Calculated properties

Formula; Symmetry; Theory; Result
Mg2ThTe4; Pnma; r²SCAN+rVV10; unit cell volume (Z = 4) 823.5 Å³
Mo3Rh5; Amm2; HSE12; unit cell volume (Z = 2) 222.6 Å³
AuCu9In2; P3m1; PBE; unit cell volume (Z = 1) 177.8 Å³
LaIrCu4; Cmmm; r²SCAN; "volume of the conventional unit cell (12 atoms) 187.6 Å³; volume per atom 15.63 Å³"
ZrGeSeTe3; Cmc2_1; PET-OMat-S+D3(BJ) (machine-learned potential); conventional cell volume (Z = 4) 660.7 Å³
CsLi3Hg2S4; Cmme; r²SCAN+rVV10; "unit cell volume 973.6 Å³; number of formula units Z 4"
Sr3HfTi2Pt6; Cmmm; OFR2; volume of the conventional unit cell (Z = 2) 478.8 Å³
NiCrO(PO4); C2/c; r²SCAN+U; unit cell volume (Z = 4) 341.4 Å³
MnSnF8; Cmmm; r²SCAN+rVV10; volume of the conventional unit cell (Z = 2) 233.8 Å³
Y6OsCd2; Immm; r²SCAN; "volume of the unit cell 1008 Å³; number of formula units Z 4; volume per atom 28.00 Å³"
RbCuPuS3; Cmcm; r²SCAN+rVV10; cell volume (24 atoms) 583.0 Å³
BaLuO2I; Cmcm; r²SCAN+D3(BJ); "unit cell volume 488.2 Å³; number of atoms in the cell 20; volume per atom 24.41 Å³"